Simulation summary

Within r²SCAN, monoclinic Cs3DyNd2O6 (space group C2/m, #12) (remark: 4f levels left out) is found to have a distance to the convex hull of 8 meV per atom and a ρ_calc of 6.65 g cm⁻³.

Within r²SCAN, orthorhombic Cu2S2SeTe (space group Cmc21, #36) is found to have a distance to the convex hull of 77 meV per atom, a cohesive energy of 3.21 eV per atom, a ρ_calc of 4.98 g cm⁻³ and a heat of formation with spin-orbit effects included of -0.120 eV per atom.

Within r2SCAN+rVV10, orthorhombic Se2Sr (space group Pnma, #62) is found to have a distance to the convex hull of 73 meV per atom, a cohesive energy of 3.97 eV per atom and a ρ_calc of 5.23 g cm⁻³.

Within r2SCAN+rVV10, orthorhombic O2Rb3S2V (space group Fmm2, #42) is found to have a distance to the convex hull of 35 meV per atom, a cohesive energy of 4.30 eV per atom and a ρ_calc of 3.21 g cm⁻³.

triclinic Ba2Te3 (space group P-1, #2) was studied in r2SCAN+rVV10, where its distance to the convex hull equals 72 meV per atom, its cohesive energy equals 4.03 eV per atom, its ρ_calc equals 5.24 g cm⁻³ and its heat of formation with spin-orbit effects included equals -1.627 eV per atom.

Within r²SCAN, hexagonal BaO3Pd (space group P63mc, #186) is found to have a distance to the convex hull of 16 meV per atom, a cohesive energy of 4.58 eV per atom and a ρ_calc of 6.42 g cm⁻³.

Within r2SCAN+rVV10, tetragonal Br6GaSnY (space group P42nm, #102) is found to have a distance to the convex hull of 78 meV per atom, a cohesive energy of 3.48 eV per atom, a ρ_calc of 4.02 g cm⁻³ and a heat of formation with spin-orbit effects included of -1.280 eV per atom.

CsTlZnCl4 (space group P21/m) was studied in r2SCAN+rVV10, where its distance to the convex hull equals 0.0 meV per atom, its cohesive energy equals 3.13 eV per atom, its ρ_calc equals 4.36 g cm⁻³ and its heat of formation with spin-orbit effects included equals -1.668 eV per atom.

Within r2SCAN+U, La2CoRuO8 (space group P-1) is found to have a distance to the convex hull of 141 meV per atom and a ρ_calc of 6.11 g cm⁻³.

Hf3TeCl7 (space group Cm) was studied in r2SCAN+rVV10, where its distance to the convex hull equals 32 meV per atom, its cohesive energy equals 4.74 eV per atom, its ρ_calc equals 5.06 g cm⁻³ and its heat of formation with spin-orbit effects included equals -1.855 eV per atom.

monoclinic BeBr4GaTl (space group P21/m, #11) was studied in r2SCAN+rVV10, where its distance to the convex hull equals 44 meV per atom, its cohesive energy equals 3.10 eV per atom, its ρ_calc equals 5.04 g cm⁻³ and its heat of formation with spin-orbit effects included equals -0.895 eV per atom.

Within r2SCAN+rVV10, tetragonal As2MgRb2Yb (space group P-4m2, #115) is found to have a distance to the convex hull of 5 meV per atom, a cohesive energy of 2.91 eV per atom, a ρ_calc of 4.66 g cm⁻³ and a heat of formation with spin-orbit effects included of -0.925 eV per atom.

Within r2SCAN+U, HgIn2NpCl6 (space group R3) is found to have a distance to the convex hull of 152 meV per atom and a ρ_calc of 3.95 g cm⁻³.

triclinic Br6CsCuMn (space group P1, #1) was studied in r2SCAN+U+rVV10, where its distance to the convex hull equals 77 meV per atom and its ρ_calc equals 4.51 g cm⁻³.

Within r2SCAN+U, monoclinic AcAsCoO6 (space group C2, #5) is found to have a distance to the convex hull of 107 meV per atom, a ρ_calc of 6.70 g cm⁻³ and a heat of formation with spin-orbit effects included of -2.062 eV per atom.

Within r2SCAN+rVV10, orthorhombic Cl5K2LiSr (space group Cmc21, #36) is found to have a distance to the convex hull of 24 meV per atom, a cohesive energy of 3.78 eV per atom and a ρ_calc of 2.42 g cm⁻³.